DFT results

According to r²SCAN, the dilute limit of Ga doping in hcp Hf [P6<sub>3</sub>/mmc] (remark: it replaces Hf) has a heat of solution ΔH<sub>sol</sub> from the pure element of -0.60 eV, a dissolution enthalpy under solute-saturated conditions of 0.80 eV and a ΔV of -8.6 Å³ per solute atom. At the r²SCAN level, the dilute limit of Al doping in Bi<sub>2</sub>Ir<sub>2</sub>O<sub>7</sub> pyrochlore (remark: it replaces Bi; with a chemical potential of -1.61 eV for the replaced atom) shows a heat of solution ΔH<sub>sol</sub> from the pure element of -6.38 eV. At the r²SCAN level, the dilute limit of Ti doping in fcc Pt (remark: it replaces Pt) shows a heat of solution ΔH<sub>sol</sub> from the pure element of -4.14 eV, a dissolution enthalpy under solute-saturated conditions of 0.25 eV, a ΔV of -0.8 Å³ per solute atom and a strongest impurity–vacancy binding energy (vacancy on a neighbouring site) of -0.14 eV. According to r²SCAN, the dilute limit of Rh doping in BSi<sub>2</sub>Ti<sub>6</sub> [P-62m] (remark: it replaces Si; with a chemical potential of -2.23 eV for the replaced atom) has a heat of solution ΔH<sub>sol</sub> from the pure element of -0.75 eV.